GGA-PBEsol predicts that trigonal SrMgAg2Zn2 in P-3m1, no. 164 has an electronic density of states near the Fermi level (within about 0.2 eV) of 0.409 states/eV per atom.
GGA-PBEsol gives VPt in Pm-3m (on the lattice of VRu) (remark: doubtful) an electronic density of states near the Fermi level (within about 0.2 eV) of 1.697 states/eV per atom, a mean Fermi velocity ⟨v_F⟩ of 3.472 10⁵ m/s and a degree of spin polarisation around E_F of 20.19 %.